Calculated properties

Calculations on Ni1 Sc2 Zn3 (R-3m) with r²SCAN yield an ε2 at 3 eV excluding the intraband (Drude) term of 9.2 and an ε2 at 5 eV excluding the intraband (Drude) term of 9.8.
With r²SCAN, we obtain for B2 Rh1 W2 (P4/mbm) an ε2 at 0.5 eV excluding the intraband (Drude) term of 52, an ε2 at 0.75 eV excluding the intraband (Drude) term of 56, an ε2 at 1 eV excluding the intraband (Drude) term of 43, an ε2 at 1.25 eV excluding the intraband (Drude) term of 32, an ε2 at 1.5 eV excluding the intraband (Drude) term of 25 and an ε2 at 2 eV excluding the intraband (Drude) term of 23.
Calculations on F1 Se1 Sr1 (Immm) with r²SCAN yield an ε2 at 3 eV excluding the intraband (Drude) term of 2.6 and an ε2 at 5 eV excluding the intraband (Drude) term of 2.7.
With r²SCAN, we obtain for Au2 Ca1 Zn5 (Immm) an ε2 at 3 eV excluding the intraband (Drude) term of 6.4 and an ε2 at 5 eV excluding the intraband (Drude) term of 5.0.
Calculations on HfRh6Ge3P (P-6m2) with r²SCAN yield an ε2 at 0.5 eV excluding the intraband (Drude) term of 28, an ε2 at 0.75 eV excluding the intraband (Drude) term of 24, an ε2 at 1 eV excluding the intraband (Drude) term of 20, an ε2 at 1.25 eV excluding the intraband (Drude) term of 21, an ε2 at 1.5 eV excluding the intraband (Drude) term of 28 and an ε2 at 2 eV excluding the intraband (Drude) term of 23.
With r²SCAN, we obtain for Bi2 Ni1 Pd1 Sr1 (P21/m) an ε2 at 3 eV excluding the intraband (Drude) term of 12 and an ε2 at 5 eV excluding the intraband (Drude) term of 5.9.
With r²SCAN, we obtain for ScRh6As4 (P-6m2) an ε2 at 3 eV excluding the intraband (Drude) term of 16 and an ε2 at 5 eV excluding the intraband (Drude) term of 8.8.
Calculations on BaIr2Ga2 (Fddd) with r²SCAN yield an ε2 at 0.5 eV excluding the intraband (Drude) term of 55, an ε2 at 0.75 eV excluding the intraband (Drude) term of 37, an ε2 at 1 eV excluding the intraband (Drude) term of 25, an ε2 at 1.25 eV excluding the intraband (Drude) term of 20, an ε2 at 1.5 eV excluding the intraband (Drude) term of 21 and an ε2 at 2 eV excluding the intraband (Drude) term of 17.
With r2SCAN+rVV10, we obtain for C8H7Cl4N2O2 (P21/m) an ε2 at 3 eV excluding the intraband (Drude) term of 3.3 and an ε2 at 5 eV excluding the intraband (Drude) term of 1.7.
Calculations on Y4RhPd3 (Pmm2) with r²SCAN yield an ε2 at 0.5 eV excluding the intraband (Drude) term of 30, an ε2 at 0.75 eV excluding the intraband (Drude) term of 25, an ε2 at 1 eV excluding the intraband (Drude) term of 21, an ε2 at 1.25 eV excluding the intraband (Drude) term of 22, an ε2 at 1.5 eV excluding the intraband (Drude) term of 23 and an ε2 at 2 eV excluding the intraband (Drude) term of 16.
Calculations on Au1 H3 Pd6 (P1) with r²SCAN yield an ε2 at 0.5 eV excluding the intraband (Drude) term of 66, an ε2 at 0.75 eV excluding the intraband (Drude) term of 50, an ε2 at 1 eV excluding the intraband (Drude) term of 36, an ε2 at 1.25 eV excluding the intraband (Drude) term of 28, an ε2 at 1.5 eV excluding the intraband (Drude) term of 23 and an ε2 at 2 eV excluding the intraband (Drude) term of 17.
With r²SCAN, we obtain for As1 Be1 Zr2 (P21/m) an ε2 at 0.5 eV excluding the intraband (Drude) term of 28, an ε2 at 0.75 eV excluding the intraband (Drude) term of 20, an ε2 at 1 eV excluding the intraband (Drude) term of 18, an ε2 at 1.25 eV excluding the intraband (Drude) term of 18, an ε2 at 1.5 eV excluding the intraband (Drude) term of 20 and an ε2 at 2 eV excluding the intraband (Drude) term of 16.
With r²SCAN, we obtain for Ga3 Rh2 Sc1 (Cmcm) an ε2 at 0.5 eV excluding the intraband (Drude) term of 42, an ε2 at 0.75 eV excluding the intraband (Drude) term of 43, an ε2 at 1 eV excluding the intraband (Drude) term of 40, an ε2 at 1.25 eV excluding the intraband (Drude) term of 28, an ε2 at 1.5 eV excluding the intraband (Drude) term of 24 and an ε2 at 2 eV excluding the intraband (Drude) term of 14.
With r²SCAN, we obtain for Cu1 Ga2 Ir1 (Cmme) an ε2 at 3 eV excluding the intraband (Drude) term of 22 and an ε2 at 5 eV excluding the intraband (Drude) term of 12.
Calculations on Bi1 In1 O4 (Cmmm) with r²SCAN yield an ε2 at 0.5 eV excluding the intraband (Drude) term of 0.19, an ε2 at 0.75 eV excluding the intraband (Drude) term of 1.0, an ε2 at 1 eV excluding the intraband (Drude) term of 1.6, an ε2 at 1.25 eV excluding the intraband (Drude) term of 1.7, an ε2 at 1.5 eV excluding the intraband (Drude) term of 1.8 and an ε2 at 2 eV excluding the intraband (Drude) term of 2.2.
Calculations on Ag1 Au1 Ba1 In1 (R3m) with r²SCAN yield an ε2 at 0.5 eV excluding the intraband (Drude) term of 60, an ε2 at 0.75 eV excluding the intraband (Drude) term of 35, an ε2 at 1 eV excluding the intraband (Drude) term of 20, an ε2 at 1.25 eV excluding the intraband (Drude) term of 19, an ε2 at 1.5 eV excluding the intraband (Drude) term of 13 and an ε2 at 2 eV excluding the intraband (Drude) term of 7.2.
Calculations on Ca2 Mg1 S4 Sc1 (P2/m) with r²SCAN yield an ε2 at 0.5 eV excluding the intraband (Drude) term of 0.70, an ε2 at 0.75 eV excluding the intraband (Drude) term of 0.30, an ε2 at 1 eV excluding the intraband (Drude) term of 0.25, an ε2 at 1.25 eV excluding the intraband (Drude) term of 0.71, an ε2 at 1.5 eV excluding the intraband (Drude) term of 1.4 and an ε2 at 2 eV excluding the intraband (Drude) term of 1.1.
With r²SCAN, we obtain for Ge3 Mo12 Pt1 (Pmmm) an ε2 at 0.5 eV excluding the intraband (Drude) term of 110, an ε2 at 0.75 eV excluding the intraband (Drude) term of 65, an ε2 at 1 eV excluding the intraband (Drude) term of 50, an ε2 at 1.25 eV excluding the intraband (Drude) term of 43, an ε2 at 1.5 eV excluding the intraband (Drude) term of 45 and an ε2 at 2 eV excluding the intraband (Drude) term of 37.
With r²SCAN, we obtain for B12 Ce8 Re13 (R-3m) an ε2 at 0.5 eV excluding the intraband (Drude) term of 78, an ε2 at 0.75 eV excluding the intraband (Drude) term of 50, an ε2 at 1 eV excluding the intraband (Drude) term of 41, an ε2 at 1.25 eV excluding the intraband (Drude) term of 38, an ε2 at 1.5 eV excluding the intraband (Drude) term of 34 and an ε2 at 2 eV excluding the intraband (Drude) term of 26.
Calculations on Bi2 La1 Rh1 (I4/mmm) with r2SCAN+rVV10 yield an ε2 at 3 eV excluding the intraband (Drude) term of 10 and an ε2 at 5 eV excluding the intraband (Drude) term of 8.5.
Calculations on Ir1 La1 Pt1 (P-6m2) with r²SCAN yield an ε2 at 0.5 eV excluding the intraband (Drude) term of 13, an ε2 at 0.75 eV excluding the intraband (Drude) term of 14, an ε2 at 1 eV excluding the intraband (Drude) term of 16, an ε2 at 1.25 eV excluding the intraband (Drude) term of 25, an ε2 at 1.5 eV excluding the intraband (Drude) term of 39 and an ε2 at 2 eV excluding the intraband (Drude) term of 34.
Calculations on Au4 Ba2 In3 Sb1 (P-4m2) with r²SCAN yield an ε2 at 3 eV excluding the intraband (Drude) term of 7.2 and an ε2 at 5 eV excluding the intraband (Drude) term of 5.9.
Calculations on Hf3 Mn1 (Immm) with r²SCAN yield an ε2 at 3 eV excluding the intraband (Drude) term of 20 and an ε2 at 5 eV excluding the intraband (Drude) term of 10.
Calculations on Bi1 Pd2 Sc1 (Fm-3m) with r²SCAN yield an ε2 at 3 eV excluding the intraband (Drude) term of 13 and an ε2 at 5 eV excluding the intraband (Drude) term of 9.8.
With r²SCAN, we obtain for Ag2 Au8 Sc1 (C2/m) an ε2 at 3 eV excluding the intraband (Drude) term of 10 and an ε2 at 5 eV excluding the intraband (Drude) term of 5.4.
Calculations on HfP2 (Pnma) with r²SCAN yield an ε2 at 3 eV excluding the intraband (Drude) term of 20 and an ε2 at 5 eV excluding the intraband (Drude) term of 15.
Calculations on SrZrAs2 (R3m) with r2SCAN+rVV10 yield an ε2 at 3 eV excluding the intraband (Drude) term of 7.8 and an ε2 at 5 eV excluding the intraband (Drude) term of 9.9.
With r²SCAN, we obtain for Cu4 Ge4 Hf1 Sc2 (Immm) an ε2 at 3 eV excluding the intraband (Drude) term of 18 and an ε2 at 5 eV excluding the intraband (Drude) term of 11.
With r²SCAN, we obtain for Ag1 Au2 Hf1 (Pmmn) an ε2 at 0.5 eV excluding the intraband (Drude) term of 72, an ε2 at 0.75 eV excluding the intraband (Drude) term of 36, an ε2 at 1 eV excluding the intraband (Drude) term of 29, an ε2 at 1.25 eV excluding the intraband (Drude) term of 25, an ε2 at 1.5 eV excluding the intraband (Drude) term of 17 and an ε2 at 2 eV excluding the intraband (Drude) term of 15.
With r²SCAN, we obtain for Ag1 Mg5 Pt4 (P4/mmm) an ε2 at 3 eV excluding the intraband (Drude) term of 8.1 and an ε2 at 5 eV excluding the intraband (Drude) term of 4.5.
With r²SCAN, we obtain for Hf1 Nb11 (Cmmm) an ε2 at 3 eV excluding the intraband (Drude) term of 18 and an ε2 at 5 eV excluding the intraband (Drude) term of 18.
Calculations on Ga4 Rh2 Y3 (C2/m) with r²SCAN yield an ε2 at 3 eV excluding the intraband (Drude) term of 11 and an ε2 at 5 eV excluding the intraband (Drude) term of 7.8.